Simulation summary

[r2SCAN+rVV10 with HSE06 band edges] InBr3 (space group R-3), interstitial Li, in the growth that favours it most (remark: further charges may be stable): formation energy with Fermi level in mid gap = -0.60 eV
[r²SCAN] Zr7In (space group Cmmm), at 3 GPa: volume = 22 Å³ per atom
[r2SCAN+rVV10] amorphous Al70Si22Ti8 oxide (remark: a learned potential made the glass): Cahill-Pohl minimum thermal conductivity at 300 K = 1.3 W/(m K), Cahill-Pohl minimum thermal conductivity at high temperature = 1.7 W/(m K), longitudinal speed of sound = 7.24 km/s, transverse speed of sound = 4.03 km/s
[r2SCAN shifted to the HSE06 gap] RbRhSeS (space group R3m): refractive index at 589 nm (across c) = 3.90, refractive index at 589 nm (along c) = 3.02
[r2SCAN+U] Cs6NpO6 (space group R-3): magnetic moment = 0.1 μB per atom
[r²SCAN] RuRh3Pt4 (space group C2/m): interband ε2 (0.5 eV) = 210, interband ε2 (0.75 eV) = 116, interband ε2 (1 eV) = 67, interband ε2 (1.25 eV) = 49, interband ε2 (1.5 eV) = 41, interband ε2 (2 eV) = 25
[r2SCAN+U, scaled to measurement] perovskite calcium hafnate: energy of Mn²⁺'s emission from r2SCAN+U = 2.11 eV
[r²SCAN] (11-23)-oriented HfTi2MnCo8 surface (space group R3m): surface energy = 2.6 J/m²
[r²SCAN] BaSrAg2Te2F2 (space group P4mm): electron Frohlich coupling = 1.31, electron polaron binding = 32 meV, electron polaron mass = 0.35 m_e, mean longitudinal polar phonon = 24 meV
[r²SCAN] Mg2Pt4Si3 (space group Cmce): mean Bader charge (Mg) = 1.66 e, mean Bader charge (Pt) = -1.69 e, mean Bader charge (Si) = 1.15 e
[r2SCAN+SOC] RbMgPO4 (space group Pnma): valence spin splitting = 0.00 meV, valence spin splitting coefficient α = 0.00 eV Å, conduction spin splitting = 0.00 meV, conduction spin splitting coefficient α = 0.00 eV Å
[SevenNet-l3i5 (machine-learned potential)] C4H7I2NSe2 (space group Cc): formation energy = -0.1 eV per atom
[HSE] Sm2SCl4 (space group C2/c), electrons: highest power factor over relaxation time (300 K) = 19 ×10¹⁰ W/(m K² s), highest power factor over relaxation time (600 K) = 31 ×10¹⁰ W/(m K² s), highest power factor over relaxation time (900 K) = 32 ×10¹⁰ W/(m K² s)
[r2SCAN+U] La2CoGeO6 (space group P21/c): log moment slope with log volume = 0.02, hydrostatic bulk modulus = 164 GPa
[r2SCAN+U] Bi3FeO7 (space group P21): elastic constant (C44) = 65.5 GPa, elastic constant (C55) = 56.6 GPa, elastic constant (C66) = 52.9 GPa, elastic constant (C15) = 8.9 GPa, elastic constant (C25) = -4.0 GPa, elastic constant (C35) = 5.2 GPa
[r²SCAN] CePdIn (space group P-62m): field gradient Vzz (In) = -4.21 ×10²¹ V/m², field gradient's asymmetry (In) = 0.37, quadrupole coupling size (In) = 78.6 MHz, highest NQR line (In) = 13.0 MHz